First-principles data

Compound, Symmetry, Case, Functional, Remark, Energy of formation [eV per atom]
LaLuCu2O2Te2, "P4mm, No. 99", -, HSE06, -, -2.0
C6H4N2O2S, "P21/c, No. 14", -, r2SCAN+rVV10, -, -0.1
Mg2Au2Sb, "P4/mbm, No. 127", -, r2SCAN, -, -0.4
La4NiMn3O12, "R-3, No. 148", -, r2SCAN+U, -, -2.9
Hf3S2Se2Te2, C2, "sheet, 1 layer", PET-MAD-S 1.6+D3(BJ) (machine-learned potential), -, -1.4
Ca2SnPbAsP, "Pm, No. 6", 2/2 SL, LDA, doubtful: it includes the strain energy of another functional's geometry, -0.7
Mg3Au4Al, I4/mmm, -, r2SCAN+SOC, doubtful: it includes the strain energy of another functional's geometry, -0.6
CsLiAlSb2, "C2/m, No. 12", -, r2SCAN+rVV10, -, -0.5